First-principles data

| Crystal | Symmetry | Method | Result |
|---|---|---|---|
| NaAs | P4/mmm, no. 123 | PBEsol | cell volume 39.53 Å³; number of atoms in the cell 2; volume per atom 19.76 Å³ |
| MnPd$_2$Au | P4/mmm, no. 123 | r2SCAN | cell volume 61.92 Å³; number of atoms in the cell 4 |
| Na2HoMoO4(PO4) | Ibca | r2SCAN | cell volume 1478 Å³; number of formula units Z 8 |
| CoNiAuAgSn$_4$ | Cm, no. 8 | PET-OMat-S (machine-learned potential) | cell volume (16 atoms) 322.5 Å³ |
| CeOs$_3$Al$_2$ | P-3m1, no. 164 | r2SCAN | cell volume (Z = 1) 94.62 Å³; volume per atom 15.77 Å³ |
| Li4Si2TeSe4S | Cm | r2SCAN | cell volume 567.4 Å³; number of atoms in the cell 24 |
| Cs$_2$K$_2$OI$_2$ | I4/mmm, no. 139 | LDA | cell volume (Z = 2) 511.3 Å³; volume per atom 36.52 Å³ |
| Cs$_8$Sn$_7$TeI$_8$O$_{48}$ | P3, no. 143 | r2SCAN | cell volume (72 atoms) 1334 Å³; volume per atom 18.53 Å³ |
| WMoO$_6$ | P4mm, no. 99 | LDA+U | cell volume 109.3 Å³; number of formula units Z 1 |
| NiIr3 | Pmmm | r2SCAN | cell volume (Z = 1) 53.56 Å³; volume per atom 13.39 Å³ |
| Pd$_8$Al$_2$Sb | C2/m, no. 12 | r2SCAN | cell volume 337.5 Å³; number of atoms in the cell 22 |
| InAlP$_2$ | P3m1, no. 156 | PBEsol | cell volume 91.04 Å³; number of atoms in the cell 4 |
| AlB$_3$P$_4$ | P-43m, no. 215 | PET-OMat-S (machine-learned potential) | cell volume (Z = 1) 111.9 Å³ |
| Au$_2$InBi$_3$ | Amm2, no. 38 | PBEsol | cell volume (12 atoms) 305.1 Å³; volume per atom 25.43 Å³ |
| RbBr$_2$I | P4/mmm, no. 123 | PBEsol | cell volume 222.0 Å³; number of atoms in the cell 4; volume per atom 55.51 Å³ |
| Rb6BiAs | P4/mmm | PBEsol | cell volume 324.3 Å³; number of atoms in the cell 8 |
| Zr2Ag3 | P4/nmm | r2SCAN+SOC | cell volume (Z = 2) 193.1 Å³ |
| Al$_2$ZrO$_5$ | Cmcm, no. 63 | r2SCAN | cell volume 305.0 Å³; number of atoms in the cell 32; volume per atom 9.530 Å³ |
| MnCoRuZn | F-43m | r2SCAN | cell volume (16 atoms) 201.9 Å³; volume per atom 12.62 Å³ |
| InSbS3 | Pnma | r2SCAN | cell volume 490.9 Å³; number of formula units Z 4 |
| ScMoB$_3$ | Cmcm, no. 63 | r2SCAN | cell volume (Z = 4) 198.8 Å³; volume per atom 9.940 Å³ |
| GaBP$_2$ | P3m1, no. 156 | LDA | cell volume 61.94 Å³; number of atoms in the cell 4; volume per atom 15.48 Å³ |
| Sc$_2$AlGaW$_2$O$_{12}$ | P-3, no. 147 | HSE06 | cell volume 190.2 Å³; number of atoms in the cell 18 |
| Ge3SiC4 | Cm | PBEsol | cell volume (16 atoms) 190.1 Å³ |